DFT results

| Formula | Symmetry | Theory | Direct absorption onset at α = 1 μm⁻¹ [eV] | Computed onset energy in excess of the band gap E_g [eV] | Direct absorption onset at α = 10 μm⁻¹ [eV] | Linear absorption coefficient (direct transitions, 589 nm) [per μm] | Ideal solar cell efficiency for a 0.5 μm thick absorber with direct absorption only [%] |
|---|---|---|---|---|---|---|---|
| K3Bi2(PO4)3 | C2/c | r²SCAN shifted to the HSE06 gap + SOC | 4.55 | 0.01 | 4.79 | 0.00 | 0.0 |